Calculated properties

Formula	Symmetry	Theory	Result
monoclinic CsRb2LaBr6	P2_1/c, no. 14	r²SCAN+rVV10	closest La–Br contact distance 2.93 angstrom; closest Rb–Br contact distance 3.39 angstrom; closest Cs–Br contact distance 3.46 angstrom
CaRhSi3	I4mm	r2SCAN meta-GGA	closest Rh–Si contact distance 2.36 angstrom; closest Ca–Si contact distance 3.07 angstrom